Simulation summary

| crystal | symmetry | case | theory | remark | result |
|---|---|---|---|---|---|
| CaBiVO5 | P2_1/c, no. 14 | - | HSE | - | theoretical lowest direct bandgap 4.51 eV; theoretical Eg^SOC 4.34 eV; theoretical direct gap Eg,dir with spin-orbit coupling included 4.39 eV |
| Mg3Te2Se | Cc, no. 9 | N_Se, in the growth that favours it most | r2SCAN+rVV10 with HSE06 band edges | further charges may be stable | E_form at the VBM (q = 0) 2.10 eV; E_form at the VBM (q = -1) 2.77 eV |
| BaSrCaMgSi2O8 | P3m1, no. 156 | - | r2SCAN shifted to the HSE06 gap | - | direct optical absorption onset E_onset at 1 μm⁻¹ 6.90 eV; theoretical blueshift of the absorption onset from the bandgap 0.26 eV; direct optical absorption onset E_onset at 10 μm⁻¹ 7.36 eV; 589 nm absorption coefficient due to k-conserving transitions 0.00 per μm; ideal solar cell efficiency for a 0.5 μm thick absorber with direct absorption only 0.0 % |
| LaPdNiZn | R3m, no. 160 | - | vdW-DF3-opt1 | - | electronic DOS in a window of about ±0.2 eV centered on the Fermi energy 0.486 states/eV per atom; average band velocity magnitude at EF 4.503 10⁵ m/s |
| Rb2BaCu | P-3m1, no. 164 | - | LDA | - | crystal density 3.02 g/cm^3; energy relative to competing phases 19 meV atom⁻¹; electronic DOS g(EF) 0.76 per eV per atom |
| Ag2ZnGeS4 | I-42m, no. 121 | - | GGA-PBEsol | - | me* 0.11 m₀ |
| In2AlN3 | P-3m1, no. 164 | -1.6% biaxial strain in the (0001) plane | SCAN | - | energy difference ΔE with respect to the unstrained lattice 10.57 meV atom⁻¹; mean in-plane stress σ∥ (positive = tensile) -8.718 GPa |
| YTiPd6 | Pmm2 | - | r²SCAN | - | electronic DOS in a window of about ±0.2 eV centered on the Fermi energy 0.375 states/eV per atom |
| NaTbSe2 | R-3m, no. 166 | positive charge carriers (holes) | HSE | - | S (600 K, doping 1e+18 cm⁻³) 667 μV K⁻¹; S (600 K, doping 1e+19 cm⁻³) 470 μV K⁻¹; S (600 K, doping 1e+20 cm⁻³) 280 μV K⁻¹; S (600 K, doping 1e+21 cm⁻³) 121 μV K⁻¹ |
| CrHfN | P4/nmm, no. 129 | double counting: following, bands: pbesol, kelvin: 600 | PBEsol+DMFT at 600 K | - | relative DMFT spectral weight of the magnetic ions at the poorer gap edge (taken as 0 for no gap or a gap set by a wide band) 0.00 % |
| Sr2(OH)2IBr | Cm, no. 8 | - | r²SCAN | - | electron occupation of the 4p subshell per bromine atom 5.8; barycentre of the filled part of the Br 4p band referenced to the valence band edge Ev -1.18 eV |
| Ba2AgTeO6 | Fm-3m | - | r²SCAN | - | Drude plasma energy ħΩ_p 2.75 eV; vF,rms 3.89 ×10⁵ m/s; resistivity–mean free path product (ρλ) 25.6 ×10⁻¹⁶ Ω m²; spin polarisation of the current -13 % |
| Pd3NiZn2 | P4/mmm, no. 123 | - | GGA-PBEsol | - | volume per atom 13.3 Å³/atom |
| C4H4ClN3 | Cmce, no. 64 | - | r2SCAN + SOC | - | valence-band spin splitting 0.00 meV; valence-band spin-splitting coefficient α 0.00 eV Å; spin-splitting energy ΔE (CB) 0.00 meV; spin-splitting coefficient α for conduction electrons 0.00 eV Å |
| Sr3Pt7Si2 | R-3m, no. 166 | - | r²SCAN | - | second-order elastic constant C11 202 GPa; second-order elastic constant C12 77.1 GPa; second-order elastic constant C13 90.6 GPa; second-order elastic constant C33 226 GPa; second-order elastic constant C44 48.7 GPa; second-order elastic constant C14 11.5 GPa |
| Tl6Br3ClF2 | C2/m, no. 12 | - | r2SCAN+rVV10 | - | formation energy relative to the convex hull 63 meV atom⁻¹; atomization energy per atom 3.05 eV/atom; crystal density 7.29 g/cm^3; spin-orbit-corrected formation energy per atom -1.160 eV/atom |
| EuP6N12H4 | Fmm2, no. 42 | - | HSE | - | theoretical bandgap 2.99 eV |
| Zr3Cu4Si4 | Immm, no. 71 | - | r²SCAN | - | averaged Zr self-IFC 158 N/m; averaged Cu self-IFC 122 N/m; averaged Si self-IFC 174 N/m |
| KAs4O6Br | P6/mmm, no. 191 | at 300 K | r2SCAN+rVV10 | - | median vg of heat-carrying phonons along the direction of lowest κ 1.6 km s⁻¹; median lifetime of phonons carrying heat along the worst-conducting direction 4.9 ps |
| tetragonal PbF4(001)/cubic CdS(110) interface, coincidence cell 2 | - | - | r2SCAN+rVV10 | - | ideal work of separation 0.777 J/m2; shortest nearest-neighbour distance across the interface 1.64 Å; interface dipole Δ 2.51 eV |
| Sr8P5Se | I-4, no. 82 | - | r2SCAN+rVV10 | - | unscreened free-carrier plasma energy ħω_p 1.44 eV; lowest volume plasmon energy Ep 13.37 eV; αs (opaque sample) 77 %; T_lum (film thickness 10 nm) 83 %; width of the hyperbolic region 0.00 eV; mean imaginary dielectric constant ε₂ due to interband transitions at wavelengths of 800 to 2500 nm 3.0 |
| Bi2O2(SO4) | C2/c | O vacancy, site 8f at 0.25 0.47 0.62 | r2SCAN with HSE06 band edges | further charges may be stable | PL FWHM (300 K, hole capture, initial charge 0) 0.54 eV |
| Ra3Sc2O5F2 | I4/mmm, no. 139 | - | r²SCAN | - | theoretical bandgap 3.99 eV |
| Sr5Pd2Zn5 | C2/m, no. 12 | - | r²SCAN | - | density of states at the Fermi level 0.56 per eV per atom |
| Ga2Al2B3P7 | I-4m2, no. 119 | - | PET-OMAD-S (machine-learned potential) | - | elastic tensor component C44 77.53 GPa; Poisson's ratio νH in the Hill approximation 0.256; Vickers hardness (empirical model) 9.623 GPa; isotropic aggregate VP 7.727 km s⁻¹; S-wave velocity of the polycrystalline material 4.428 km s⁻¹; ΘD (elastic) 579.4 K |
| Cs2AlP3O10 | P2_1/c, no. 14 | at 300 K | r²SCAN | - | κL ∥ a (within one 100 nm grain) 0.42 W/mK; intragrain lattice thermal conductivity along b for a grain size of 100 nm 0.63 W/mK; lattice contribution to the thermal conductivity along c within one grain of size 100 nm 0.87 W/mK |
| Nb2WMo2S10 | Cm, no. 8 | 2D form, 2 layers | rVV10 | - | cleavage energy Ecl 0.52 J/m2 |
| Na3La2(BO3)3 | Amm2, no. 38 | - | r²SCAN | signs depend on the cell's orientation | electronic contribution to the Pockels coefficient r33 -0.80 pm/V; electronic contribution to the Pockels coefficient r51 0.75 pm/V; electronic contribution to the Pockels coefficient r13 0.74 pm/V; electronic contribution to the Pockels coefficient r23 0.24 pm/V; electronic contribution to the Pockels coefficient r42 0.24 pm/V |
| TiTaCo4Ir2 | Pmm2, no. 25 | - | BEEF-vdW | - | electronic DOS in a window of about ±0.2 eV centered on the Fermi energy 1.028 states/eV per atom; spin polarization near the Fermi level -27.02 %; highest spin moment of any atom 1.169 μB |
| CaCu8P4 | I4/m, no. 87 | - | r²SCAN | - | partial DOS of Ca 3d states at EF per eV and Ca atom 0.16; partial DOS of Cu 3d states at EF per eV and Cu atom 0.15; partial DOS of P 3p states at EF per eV and P atom 0.46 |
| film of trigonal Tm2O2S(0001) on rhombohedral Bi2Se3(0001) | - | - | r2SCAN+rVV10 with HSE06 band edges | 4f levels left out | valence band lineup (Tm2O2S measured from Bi2Se3) -0.152 eV; conduction band lineup (Tm2O2S measured from Bi2Se3) 3.76 eV |
| TlMnH2Cl8 | C2/m, no. 12 | - | r2SCAN+U+rVV10 | - | n-type DOS effective mass 18 m₀; effective DOS Nc (T = 300 K) 2e+21 cm^-3; energy of the next same-spin conduction band above the lowest conduction band 0.76 eV; hole density-of-states effective mass 18 m₀; NV (300 K) 1.9e+21 cm^-3; VB1–VB2 splitting in the spin channel of the VBM 0.21 eV |